First-principles data

crystal & symmetry & system & theory & result \\
\hline
orthorhombic K₂O₂ & Cmce & - & r2SCAN shifted to the HSE06 gap & refractive index at long wavelengths 1.57; electronic permittivity 2.45; refractive index at 589 nm 1.59; birefringence at long wavelengths 0.106; birefringence at 589 nm 0.116; Abbe number 37 \\
NaCaLa4Pt6As6 & C2 & neutral La vacancy, La-rich & DFT (r2SCAN) & formation energy 4.80 eV \\
Mg3PtAu2Ga3 & P-62m & - & DFT (r2SCAN) & mean Bader charge (Mg) 1.62 e; mean Bader charge (Pt) -1.80 e; mean Bader charge (Au) -1.81 e; mean Bader charge (Ga) 0.19 e \\
tetragonal Sr₂CaBN₃ & P4/mmm & - & HSE06+SOC & undoped carriers of each sign (900 K) 2e+15 per cm³ \\
monoclinic ScHfTe₄ & P2/m & - & r2SCAN+rVV10 & nearest neighbours (Hf–Te) 2.86 Å; nearest neighbours (Sc–Te) 2.89 Å \\
ottemannite Sn₂S₃ & - & - & DFT (r2SCAN) & Frohlich binding (hole) 37 meV; Frohlich binding (electron) 40 meV \\
Ca2Ag3In2 & C2/m & - & DFT (r2SCAN) & reflectance (450 nm) 63 %; reflectance (550 nm) 72 %; reflectance (633 nm) 73 %; reflectance (650 nm) 73 % \\
triclinic Li₄P₄O₈N₄H₄·4H₂O & P1̄ & - & DFT (r2SCAN) & formation energy -1.49 eV per atom \\
orthorhombic HfSi₃CGe₃ & Pmm2 & - & DFT-PBEsol & lowest optical phonon at the zone centre (negative if imaginary) -45.14 cm⁻¹ \\
ScFe2Si2 & I4/mmm & - & DFT (r2SCAN) & largest atomic moment 2.50 μB; magnetisation 0.79 T; size of the spin polarisation at Fermi level 7 %; lead of parallel spins over the best other order 23 meV per magnetic atom \\
Ba2MnTeO6 & Fm-3m & - & r2SCAN+U & field gradient Vzz (Te) 0.112 ×10²¹ V/m²; field gradient's asymmetry (Te) 0.00; field gradient Vzz (O) 11.9 ×10²¹ V/m²; field gradient's asymmetry (O) 0.00; quadrupole coupling size (O) 7.36 MHz \\
orthorhombic MnFe₅ & Cmmm & - & DFT (r2SCAN) & formation energy 0.08 eV per atom \\